Simulation summary

[DFT-r2SCAN] Ho6Ni2Ga in Immm: formation enthalpy = -0.40 eV atom⁻¹
[a learned potential, on a structure that the potential relaxed and DFT didn't] PdZnAs in F-43m: MLIP-relaxed volume (no DFT relaxation) = 17.15 Å³ per atom, ΔE_f with both energy and relaxation from an ML potential instead of DFT = -0.325 eV atom⁻¹, ML-potential decomposition energy (negative if stable, structure relaxed by the potential and not by DFT) = 151 meV per atom